Simulation summary

Formula & Symmetry & Case & Method & Remark & Result \\
\hline
AgAlGeTe4 & I-4 & - & DFT-HSE06 & - & high-frequency relative permittivity 9.16; refraction index 3.03; birefringence magnitude 0.047; reflectance in the transparent region below the gap 0.253; α_e 37.8 Å³ per formula unit \\
intermetallic Sc3NiAg & Fmmm & - & DFT-r2SCAN & - & Bader partial charge averaged over Sc sites 1.37 e; Bader partial charge averaged over Ni sites -2.38 e; Bader partial charge averaged over Ag sites -1.73 e \\
potassium platinum germanide (KPt4Ge4) & I422 & - & DFT-r2SCAN & - & average Bader volume of K 20.2 Å3; average Bader volume of Pt 24.9 Å3; average Bader volume of Ge 14.6 Å3 \\
mercury zinc sulfide (HgZn7S8) & P3m1 & - & DFT-PBEsol & - & lowest zone-centre optic mode frequency (negative when imaginary) 23.31 1/cm \\
SRO (SrRuO3) & P21/m & - & DFT-r2SCAN & - & CBM effective mass 8.60 m₀ \\
lithium manganese iron fluoride (LiMnFeF6) & P321 & - & r²SCAN+U & - & formation energy relative to the convex hull 0.0 meV/atom; volumetric mass density 3.82 g/cm3 \\
Ag2TeO4 & Pbam & - & DFT-r2SCAN & - & average Bader volume of Ag 17.7 Å3; average Bader volume of Te 9.4 Å3; average Bader volume of O 12.4 Å3 \\
C24H16 & P21 & at 2 GPa & rVV10 & - & CBM effective mass 2.31 m₀ \\
C6H6N4 & P21/c & - & r²SCAN+rVV10 & - & shear modulus G 7.8 GPa; Young's modulus 20.4 GPa; Poisson's ratio 0.30; volumetric mass density 1.48 g/cm3; B 11.5 GPa; universal elastic anisotropy index 11 \\
intermetallic Sr4RhAg2 & C2/m & - & DFT-r2SCAN & - & imaginary dielectric function ε_2 (interband only) at 3 eV 4.9; imaginary dielectric function ε_2 (interband only) at 5 eV 2.1 \\
a-Si0.86Ca0.08B0.06O0.28N1.07 & - & - & r²SCAN+rVV10 & a learned potential made the glass & gravimetric density 2.886 g/cm3; Young's modulus 194.948 GPa; average coordination number of the cations 4.115; bond length (mean) 1.806 Å; energy of formation -1.453 eV atom⁻¹ \\
SrNi2Si2 & Cmcm & - & DFT-r2SCAN & - & L* value 75; color coordinate a* -1; CIELAB b* 10; metric chroma C*_ab 10 \\
Ca2AgZn & Amm2 & - & DFT-r2SCAN & - & unscreened Drude plasma energy 4.76 eV; minimum Drude plasma frequency over polarization directions 3.96 eV; lowest plasmon energy 4.03 eV; energy width of the transparent range above the plasmon 0.00 eV; localized surface plasmon resonance quality factor −ε_1/ε_2 at 633 nm 1.2; α_s (opaque sample) 25 % \\
MnV5O12 & C2 & (001) surface, ending in O over MnV2O2 & DFT-r2SCAN & - & work function 4.50 eV \\
barium zirconium titanium oxide (Ba3ZrTi2O9) & Amm2 & at 3 GPa & DFT-PBEsol & - & CBM effective mass 0.60 m₀ \\
Mo3SSe3Te2 & P3m1 & - & rVV10 & - & formation energy per atom -0.30 eV atom⁻¹ \\
barium vanadium nitride (Ba4VN4) & P-1 & - & DFT-r2SCAN & - & valence-band separation E_v1 − E_v2 1.32 eV \\
intermetallic PdPt6Zn5 & Immm & - & DFT-r2SCAN & - & shear modulus G 65.0 GPa; Young's modulus 176 GPa; Poisson's ratio 0.35; volumetric mass density 15.5 g/cm3; B 200 GPa; universal elastic anisotropy index 0.83 \\
palladium diselenide (PdSe2) & C2/c & - & r²SCAN+SOC & The undoped crystal's own electrons and holes change the coefficient by 10 μV/K or more up to 10¹⁹ per cm³ at 300 K, up to 10²⁰ at 600 K and up to 10²¹ at 900 K, and the second set's often at heavier doping and lower temperature too. Those values, of which some even have their sign reversed, hang on the gap, and on giving electrons and holes the same relaxation time. r2SCAN usually makes a gap too narrow. HSE06 gives these bands a gap of 0.71 eV & intrinsic carrier conc. (T = 300 K) 2.6e+18 per cm³; intrinsic carrier conc. (T = 600 K) 3.5e+19 per cm³; intrinsic carrier conc. (T = 900 K) 1.1e+20 per cm³ \\
barium iron fluoride (BaFeF6) & R-3m & - & r²SCAN+U & - & μ_0M 0.42 T; spin polarisation P(E_F) 100 % \\
magnesium cadmium sulfide (Mg4CdS5) & I-4m2 & - & DFT-r2SCAN & - & C11 94.2 GPa; C12 33.7 GPa; C13 52.7 GPa; C33 73.5 GPa; C44 30.3 GPa; C66 11.4 GPa \\
AlGaNAs & P3m1 & - & PET-MAD-S 1.6 (machine-learned potential) & - & formation energy per atom -0.35 eV atom⁻¹ \\
intermetallic MgIn3 & P4/mmm & - & DFT-r2SCAN & - & density of states at the Fermi level 0.43 per eV per atom \\
nickel cobalt gallium oxide (NiCoGaO4) & P4122 & absolute temperature 300 K & r²SCAN+U & - & 50% thermal conductivity accumulation frequency at 100 nm grain size 117 1/cm; 90% thermal conductivity accumulation frequency at 100 nm grain size 223 1/cm \\
amorphous As19S73Te8 & - & - & r²SCAN+rVV10 & a learned potential made the glass; this method failed its lab check; its conductivities tend to be low & κ_AF(300 K) 0.157 W/(m K); thermal diffusivity at 300 K 0.116 mm²/s \\
SnSi3C2Ge2 & Fmm2 & neutral interstitial Li, 32-atom supercell, elemental reference states & SG4 & doubtful: it includes the strain energy of another functional's geometry & E_f -0.30 eV \\
rock salt terbium bismuthide & - & holes & r²SCAN+SOC & The undoped crystal's own electrons and holes change the coefficient by 10 μV/K or more up to 10²¹ per cm³ at 300 K, up to 10²¹ at 600 K and up to 10²¹ at 900 K, and the second set's often at heavier doping and lower temperature too. Those values, of which some even have their sign reversed, hang on the overlap, and on giving electrons and holes the same relaxation time. r2SCAN can close a real gap. In the DFT code and without spin-orbit coupling, HSE06 gives these bands no gap & S (600 K, doping 1e+18 cm⁻³) -13 μV K⁻¹; S (600 K, doping 1e+19 cm⁻³) -13 μV K⁻¹; S (600 K, doping 1e+20 cm⁻³) -12 μV K⁻¹; S (600 K, doping 1e+21 cm⁻³) 1 μV K⁻¹ \\
La3Al5 & Cmcm & - & DFT-r2SCAN & - & n(La 5d) per atom summed over filled states 2.2; La 5d-band center vs. E_F (occupied states) -1.50 eV; n(La 4f) per atom summed over filled states 0.1; La 4f-band center vs. E_F (occupied states) -1.06 eV; n(Al 3p) per atom summed over filled states 2.1; Al 3p-band center vs. E_F (occupied states) -2.02 eV \\
RbAg2CeCl8 & P-1 & - & r²SCAN+rVV10 & - & E(VB) − E(VB−1) in the spin channel of the valence-band maximum 0.02 eV \\
AuGe2Te2 & C2/c & - & r²SCAN+rVV10 & - & formation energy per atom 0.05 eV atom⁻¹ \\
NaCaTa2O4F & P-6c2 & - & DFT-r2SCAN & - & net magnetic moment μ 0.00 Bohr magnetons per atom \\
intermetallic Nb6VW2 & C2/m & - & DFT-r2SCAN & metallic, and in good metals electrons carry most of the heat & K/μ 5.24; speed of sound (longitudinal) 4.85 km s⁻¹; v_t 1.89 km s⁻¹; average sound speed v_avg 2.15 km s⁻¹; Debye temperature 249 K; minimal lattice thermal conductivity (k_min) 0.73 W/(m K) \\